DFT results

When electrons in MgHg3S4 [P-43m] is calculated with HSE06 + SOC, the maximum S²σ/τ at room temperature is 1.5 ×10¹⁰ W/(m K² s), the maximum S²σ/τ at 600 K is 4.0 ×10¹⁰ W/(m K² s) and the maximum S²σ/τ at 900 K is 7.3 ×10¹⁰ W/(m K² s).
When tetragonal U3Co4Ge7 [I4/mmm] is calculated with r²SCAN, the total magnetic moment per atom is 0.11 μB per atom.
We ran rVV10 on triclinic C4H4O2 [P-1] and found that its lowest optical-branch frequency at the BZ center (negative for an imaginary mode) is 68.23 cm-1.
When orthorhombic ZrVMn [Amm2] is calculated with r²SCAN, the largest spin magnetic moment in an atom-centered sphere is 3.00 μB.
We ran r²SCAN on the (100) surface of La3Mg4Zn4 [Immm] (ending in La3Mg4Zn4 over La3Mg4Zn4) and found that its surface formation energy is 0.96 J/m².
When orthorhombic Th4CS3 [Cmmm] is calculated with r²SCAN, the incompressibility is 123 GPa.
We ran r2SCAN+rVV10 with HSE06 band edges on the point defect V_{P} in triclinic CuP10 [P-1] (2i site at (0.17, 0.13, 0.01), under the growth conditions most favorable for the defect) and found that its formation energy ΔEf with the Fermi level at the center of the bandgap is 1.71 eV.
We ran r2SCAN+rVV10 with HSE06 band edges on Sr vacancy in Sr2AlGeP [P21/m] (site 2e at 0.18 0.25 0.4, in the growth that favours it most) and found that its formation energy ΔEf with the Fermi level at the center of the bandgap is 3.17 eV.
We ran r2SCAN with HSE06 band edges on interstitial H in Sr2GaSbO6 [I4/m] (in the growth that favours it most) and found that its formation energy ΔEf with the Fermi level at the center of the bandgap is 0.32 eV.
We ran r²SCAN on cubic CaNi4Sb12 [Im-3] and found that its principal component of the electric field gradient at the calcium site is 0.00 ×10²¹ V/m², its principal component of the electric field gradient at the nickel site is -0.81 ×10²¹ V/m², its η of the EFG at Ni is 0.00, its size of the Ni NMR quadrupolar coupling CQ is 3.17 MHz, its highest NQR transition frequency for Ni is 1.59 MHz and its principal component of the electric field gradient at the antimony site is -8.77 ×10²¹ V/m².
When orthorhombic TaNb6Zn [Amm2] is calculated with r²SCAN, the principal component of the electric field gradient at the tantalum site is -5.41 ×10²¹ V/m², the η of the EFG at Ta is 0.74, the size of the Ta NMR quadrupolar coupling CQ is 414 MHz and the highest NQR transition frequency for Ta is 83.5 MHz.
We ran r2SCAN+rVV10 on TlIn2SnBr5 [Cmc21] and found that its closest Sn–Br contact distance is 2.88 Å, its closest In–Br contact distance is 3.14 Å and its closest Tl–Br contact distance is 3.15 Å.
When tetragonal CdZn3S4 [P-4m2] is calculated with Stillinger-Weber (force field), the average volume per atom is 21.0 Å³/atom.
We ran r²SCAN on Th3HgC [Pm-3m] and found that its mean Bader charge on thorium atoms is 1.32 e, its mean Bader charge on mercury atoms is -1.78 e and its mean Bader charge on carbon atoms is -2.20 e.
We ran HSE06 + SOC on orthorhombic NaCdAs [Pnma] and found that its σaa/τ at zero doping and T = 300 K is 0.044 ×10¹⁸ per Ω m s, its σaa/τ at zero doping and T = 600 K is 0.41 ×10¹⁸ per Ω m s, its σaa/τ at zero doping and T = 900 K is 1.1 ×10¹⁸ per Ω m s, its ratio of b-axis electrical conductivity to relaxation time at room temperature without doping is 0.056 ×10¹⁸ per Ω m s, its ratio of b-axis electrical conductivity to relaxation time at 600 K without doping is 0.54 ×10¹⁸ per Ω m s and its ratio of b-axis electrical conductivity to relaxation time at 900 K without doping is 1.4 ×10¹⁸ per Ω m s.
We ran r²SCAN on the point defect C_{N} in rhombohedral HfTiN2 [R-3m] (1/14 substitution) and found that its electronic DOS in a window of about ±0.4 eV centered on the Fermi energy is 0.377 states/eV per atom.
We ran r2SCAN+rVV10 on the point defect Co_{Cu} (site 1 of 2) in orthorhombic Y-124 [Cmmm] (with 12.5% cobalt) (remark: doubtful: the cells may be in different spin or electronic states, so their differences needn't come from the stated change) and found that its electronic DOS in a window of about ±0.4 eV centered on the Fermi energy is 0.152 states/eV per atom.
We ran r²SCAN on half-Heusler ScPtSb and found that its elastic constant C11 is 191 GPa, its elastic constant C12 is 90.8 GPa and its elastic constant C44 is 68.5 GPa.
When amorphous zirconium aluminum hafnium yttrium oxide (Al/(Zr+Al+Hf+Y) = 0.31, Hf/(Zr+Al+Hf+Y) = 0.11, Y/(Zr+Al+Hf+Y) = 0.11) is calculated with r2SCAN+rVV10 (remark: a learned potential made the glass; this method failed its lab check; its conductivities tend to be low), the harmonic (Allen-Feldman) thermal conductivity at 100 K is 0.441 W/m·K, the harmonic (Allen-Feldman) thermal conductivity at 150 K is 0.641 W/m·K, the harmonic (Allen-Feldman) thermal conductivity at 200 K is 0.790 W/m·K, the harmonic (Allen-Feldman) thermal conductivity at 250 K is 0.898 W/m·K, the harmonic (Allen-Feldman) thermal conductivity at 400 K is 1.07 W/m·K and the harmonic (Allen-Feldman) thermal conductivity at 500 K is 1.13 W/m·K.
When NiMn4O8 [C2/m] is calculated with HSE, the computed band gap in one spin channel is 3.49 eV.
We ran r2SCAN+rVV10 with HSE06 band edges on cubic TaIr3 (110) on a 2H-AgAlO2 (10-10) substrate (remark: this method failed a lab check: a barrier's change between two metals on one substrate) and found that its Schottky barrier Φn is 1.07 eV and its Schottky barrier Φp is 1.80 eV.
When B2 RuGa (under biaxial strain of +1.5% in the (001) plane, other dimensions fixed) is calculated with r²SCAN, the electronic DOS in a window of about ±0.2 eV centered on the Fermi energy is 0.873 states/eV per atom, the Fermi velocity averaged over the Fermi surface is 4.936 10⁵ m/s, the strain energy is 8.666 meV atom⁻¹ and the mean in-plane stress σ∥ (positive = tensile) is 6.855 GPa.
When monoclinic SrBiO(BO3) [P21/c] is calculated with r²SCAN (remark: without LO-TO splitting), the ω_max(Γ) is 1287 cm-1.
We ran r2SCAN with HSE06 band edges on Li on Zn's site in ZnTiF6 [R-3] (remark: further charges may be stable) and found that its number of unpaired spins in charge state 0 is 1 and its number of unpaired spins in charge state -1 is 0.00.
We ran r2SCAN+rVV10 on AgBeGaTe3 [Cm] and found that its average volume per atom is 27.3 Å³/atom.
When orthorhombic Rb3Cu2Br7 [Ccce] is calculated with r2SCAN+U+rVV10, the average volume per atom is 30.5 Å³/atom.
We ran RPBE on diamond (carbon) and found that its C33 is 1027 GPa, its C44 is 544 GPa and its C66 is 544 GPa. Experiment gives it a C44 of 578 GPa (diamond, single crystal, 298 K).
We ran r²SCAN on rhombohedral BaNi2Ga [R-3m] and found that its principal component of the electric field gradient at the barium site is -19.3 ×10²¹ V/m², its η of the EFG at Ba is 0.00, its size of the Ba NMR quadrupolar coupling CQ is 110 MHz, its highest NQR transition frequency for Ba is 55.1 MHz, its principal component of the electric field gradient at the nickel site is 4.55 ×10²¹ V/m² and its η of the EFG at Ni is 0.00.
When O on N's site next to O on N's site in BN [F-43m] is calculated with r²SCAN, the E_rel (lowest found at r = 3.61 Å, q = +2, zero at the nearest pair) is -0.21 eV.
When tetragonal LaSc2Au3 [P4/mmm] is calculated with r²SCAN, the closest Sc–Au contact distance is 2.86 Å and the closest La–Au contact distance is 3.31 Å.
We ran r2SCAN shifted to the HSE06 gap on Ce4N2Se3 [Pnma] and found that its computed energy difference ΔE (absorption onset minus band gap) is 0.06 eV, its photon energy at which the direct absorption coefficient reaches 10 μm⁻¹ is 1.92 eV, its α_direct at λ = 589 nm is 18 per μm and its maximum theoretical PV efficiency for a 0.5-micrometer-thick absorber (direct absorption only) is 25.8 %.
When TlAg2RuBr8 [P2/m] is calculated with HSE, the computed smallest direct gap is 1.02 eV.